{"compound": "BaYSe2F", "space_group": "P4/mmm", "system": "La substituting for Y, 1 in 8", "method": "DFT (LDA)", "computed maximum gap around the Fermi energy [eV]": 1.461, "computed ε(lowest unoccupied) − ε(highest occupied) [eV]": 1.461}